Calculated properties

We ran r2SCAN meta-GGA on Y2ZnO4 [#12] and found that its isochoric specific heat at 298 K is 0.459 J/(g K).